First-principles data

We ran optB88-vdW on Si2CSn (Fmm2) (+3.6% biaxial strain in the (001) plane) and found that its energy relative to the unstrained cell is 27.28 meV/atom and its mean in-plane stress, positive in tension is 5.879 GPa.